At the DFT (r2SCAN) level, Sc2WRu3 [Cmmm] shows a hull distance of 15 meV atom⁻¹, an E_coh per atom of 6.29 eV atom⁻¹, an electronic DOS g(EF) of 0.26 per eV per atom, a bare Sommerfeld coefficient of 3.66 mJ/(mol K²), a volumetric mass density of 10.13 g/cm^3 and an E_form (SOC) of -0.468 eV atom⁻¹.